Simulation summary

We ran r2SCAN meta-GGA on La4CoNi3 (Pmm2) and found that its total magnetic moment per atom is 0.0 μB/atom.

When YCo2GeSi (I4mm) is calculated with r2SCAN meta-GGA, the Vzz(Ge) is 4.86 ×10²¹ V/m², the EFG asymmetry parameter η at the Ge site is 0.00, the absolute value of eQV_zz/h at the germanium nucleus is 23.0 MHz, the highest Ge NQR frequency is 3.84 MHz, the Vzz(Si) is 3.07 ×10²¹ V/m² and the EFG asymmetry parameter η at the Si site is 0.00.

When CsCdAuS2 (Cmme) is calculated with r²SCAN+rVV10, the dNN(Au–S) is 2.32 Å, the dNN(Cd–S) is 2.59 Å and the dNN(Cs–S) is 3.52 Å.

We ran GW (G0W0@HSE06) on diniobium trioxide (R-3) and found that its calculated bandgap energy is 0.6 eV.

We ran r2SCAN meta-GGA on LaAgZn (Pnma) and found that its real part of the relative permittivity at 633 nm is -11 and its imaginary part of the dielectric constant at a wavelength of 633 nm is 13.

When delafossite copper indium oxide is calculated with PBE0, the calculated bandgap energy is 2.4 eV.

We ran r²SCAN+U on Rb5PuO6 (C2/m) and found that its magnetic moment on the plutonium atom is 1.31 μB.

When a (100)-oriented surface of ordered Sr0.8Ca0.2S (I4/mmm) (film thickness 4.2 Å) is calculated with HSE06 hybrid DFT, the calculated bandgap energy is 3.6 eV.

We ran HSE06 hybrid DFT on the Tm_Mg defect in rock-salt magnesium monoxide (remark: further charges may be stable; 4f levels left out) and found that its (0/+1) charge transition level above the VBM is 6.49 eV and its (0/+1) charge transition level below the CBM is 0.05 eV.

We ran r²SCAN+rVV10 with HSE06 band edges on Fm-3m Au(100) on P4/nmm LaOCl(001) (remark: this method failed a lab check: a barrier's change between two metals on one substrate) and found that its n-SBH is 2.14 eV and its p-SBH is 3.46 eV.

We ran r²SCAN+rVV10 on Cs2HgBr4 (P21/c) (remark: has imaginary modes; without LO-TO splitting) and found that its highest optical phonon frequency at Γ is 174 cm^-1.

When Ta4NiRh (I422) is calculated with r2SCAN meta-GGA, the average net Bader charge per Ta atom is 0.70 e, the average net Bader charge per Ni atom is -1.16 e and the average net Bader charge per Rh atom is -1.66 e.

When TaMo2 (I4/mmm) is calculated with r2SCAN meta-GGA, the CIELAB lightness L* is 79, the CIE 1976 a* coordinate is 3, the b* is -3 and the C* (CIELAB color) is 4.

We ran r²SCAN+rVV10 on ordered RbTe0.5S0.5 (Pnma) and found that its hole mass along the a-axis is 1.2 m₀, its b-axis hole effective mass is 1.4 m₀ and its hole mass parallel to the c-axis is 7.0 m₀.

When Ba3Ir4Ga4 (I-43m) is calculated with r2SCAN meta-GGA, the Vzz(Ba) is -17.2 ×10²¹ V/m², the EFG asymmetry parameter η at the Ba site is 0.00, the absolute value of eQV_zz/h at the barium nucleus is 98.0 MHz, the highest Ba NQR frequency is 49.0 MHz, the Vzz(Ga) is -11.5 ×10²¹ V/m² and the EFG asymmetry parameter η at the Ga site is 0.00.

When knorringite (Mg3Cr2Si3O12) is calculated with r²SCAN+U, the elastic constant C11 is 279 GPa, the elastic constant C12 is 106 GPa and the elastic constant C44 is 58.8 GPa.

We ran HSE06 hybrid DFT on Fe3GaAl (R-3m) and found that its calculated bandgap energy is 0.0 eV.

When C5H5FIN (P2_1/m) (at 1.5 GPa) is calculated with r²SCAN+D3(BJ), the calculated bandgap energy is 2.2 eV.

When CrMoO4 (Cmmm) is calculated with r²SCAN+U, the energy above the convex hull is 0.0 meV atom⁻¹ and the density is 5.54 g cm⁻³.

When Na2PtBr4 (I4/mmm) is calculated with HSE06 hybrid DFT, the calculated smallest direct gap is 2.78 eV, the calculated Eg^SOC is 2.57 eV and the calculated spin-orbit-corrected direct band-gap energy is 2.65 eV.

We ran r2SCAN meta-GGA on Zr3Co2Ge4 (C2/m) and found that its average net Bader charge per Zr atom is 1.51 e, its average net Bader charge per Co atom is -0.43 e and its average net Bader charge per Ge atom is -0.92 e.

We ran r²SCAN+rVV10 on C8H12O4 (P-1) and found that its avg. Bader vol. (C) is 7.3 Å³, its avg. Bader vol. (H) is 5.7 Å³ and its avg. Bader vol. (O) is 15.9 Å³.

When a (101)-oriented surface of BaCo(SeO3)2 (Pnma) (terminated by Co over O, 2 O and Se, from the bulk band edges) is calculated with r²SCAN+U, the surface ionization potential (IP) is 6.3 eV.

We ran r2SCAN meta-GGA on Ca2PdCu2 (Immm) and found that its formation enthalpy is -0.3 eV/atom.

We ran SevenNet-0 (machine-learned potential) on Nb4Ni4SiGe3 (I4mm) (+0.75% uniaxial strain along [110]) (remark: without LO-TO splitting) and found that its highest optical phonon frequency at Γ is 365 cm^-1.

When CrIrF6 (R-3) (at a temperature of 300 K) is calculated with r²SCAN+U, the lattice heat conductivity is 17 W m⁻¹ K⁻¹, the κL (isotopically pure) is 17 W m⁻¹ K⁻¹, the κL at 100 nm grain size is 11 W m⁻¹ K⁻¹, the thermal diffusivity due to phonons is 6.2 mm²/s, the ρc_v is 2.79 MJ/(m³ K) and the mode-heat-capacity-weighted average anharmonic linewidth as a percentage of frequency is 1.8.

We ran r2SCAN meta-GGA on LiRhSn (P63/mmc) and found that its V/N is 16 Å³/atom.

When Cs2KTiF6 (Immm) is calculated with r²SCAN+U, the density is 4.11 g cm⁻³.

We ran HSE06 hybrid DFT on CdBi2SiN4 (I-42m) (at 10 GPa) and found that its lowest Γ-point phonon frequency excluding acoustic modes (imaginary reported as negative) is -67.77 cm^-1.

We ran r2SCAN meta-GGA on Ba(N3)Cl (P2_1/m) and found that its shear modulus is 19.2 GPa, its Young's modulus of elasticity is 49.4 GPa, its Poisson ratio (ν) is 0.29, its density is 3.67 g cm⁻³, its bulk modulus under hydrostatic loading is 37.5 GPa and its Ranganathan–Ostoja-Starzewski anisotropy index is 0.63.

When CaPdRuSiGe (C222_1) is calculated with PET-OMat-S (machine-learned potential), the compression modulus is 105 GPa.

When aluminium antimonide (P4_2/mnm) is calculated with r²SCAN+SOC (remark: The undoped crystal's own electrons and holes change the coefficient by 10 μV/K or more up to 10¹⁸ per cm³ at 900 K, and the second set's often at heavier doping and lower temperature too. Those values hang on the gap, and on giving electrons and holes the same relaxation time. r2SCAN usually makes a gap too narrow. HSE06 gives these bands a gap of 1.12 eV), the thermoelectric power of the undoped crystal parallel to the a axis at 600 K is -299 μV/K, the thermoelectric power of the undoped crystal parallel to the a axis at 900 K is -203 μV/K, the intrinsic Scc(600 K) is -400 μV/K and the intrinsic Scc(900 K) is -327 μV/K.